Computed values

According to optB88-vdW, filled skutterudite PrRu4P12 has a volume of the unit cell of 538.9 Å³ and a number of atoms in the cell of 34.

According to GGA-PBE, Mn4Se3Te (Pmm2) has a volume of the unit cell of 160.6 Å³ and a number of atoms in the cell of 8.

At the vdW-DF-cx level, cubic BAs shows a volume of the unit cell of 109.4 Å³ and a number of atoms in the cell of 8.

At the PET-MAD-S 1.6 (machine-learned potential) level, Cs4Mg2Pb2As3P (Fmm2) shows a volume of the unit cell of 1638 Å³ and a number of formula units Z of 4.

At the r²SCAN level, Na3PaU2S6 (C2/m) shows a volume of the unit cell of 554.9 Å³ and a number of formula units Z of 2.

According to MACE-MPA-0 (machine-learned potential), Al2B3As3Sb2 (Imm2) (remark: doubtful: it relaxed to a cell whose proportions differ from the given one's by over 8%) has a volume of the unit cell (Z = 2) of 378.9 Å³.

At the vdW-DF2 level, RhSc3S6 (R-3) shows a volume of the unit cell (hexagonal axes) of 637.6 Å³ and a number of formula units Z of 3.

According to EAM (force field), Fe8Co4NiPd3 (Pmm2) has a volume of the unit cell of 195.7 Å³ and a number of formula units Z of 1.

At the GGA-PBE level, KLi2AuO2 (Imm2) shows a volume of the unit cell of 192.3 Å³, a number of atoms in the cell of 12 and a volume per atom of 16.03 Å³.

According to GGA-PBEsol, U4B3C5 (Pmm2) has a volume of the unit cell (Z = 1) of 135.3 Å³.

According to r2SCAN+D3(BJ), BeCu2SiS4 (I-42m) has a volume of the unit cell of 261.1 Å³ and a number of atoms in the cell of 16.

At the r²SCAN level, YZrFe2Ge2C (Cm) shows a volume of the unit cell of 218.7 Å³, a number of atoms in the cell of 14 and a volume per atom of 15.62 Å³.

According to GGA-PBEsol, MnIr3 (P4/mmm) (remark: not the ground state) has a volume of the unit cell (4 atoms) of 53.69 Å³.

According to BEEF-vdW, Al3C (R-3m) has a volume of the unit cell (hexagonal axes) of 161.8 Å³ and a number of atoms in the cell of 12.

At the r²SCAN level, chalcopyrite AgInSe2 (I-42d) shows a volume of the unit cell of 449.1 Å³ and a number of atoms in the cell of 16.

According to r2SCAN+D3(BJ)-ATM, MgScGe2 (P4/mmm) has a volume of the unit cell of 72.54 Å³ and a number of formula units Z of 1.